DFT results

r²SCAN run on CuRhZr2 (space group Amm2, #38) finished: first-neighbor distance r(Rh–Cu) = 2.72 Å, first-neighbor distance r(Zr–Rh) = 2.74 Å, first-neighbor distance r(Zr–Cu) = 2.75 Å
r²SCAN run on Mg4Zr (space group I4/mmm, #139) finished: closest Mg–Mg contact distance = 3.12 Å, first-neighbor distance r(Mg–Zr) = 3.16 Å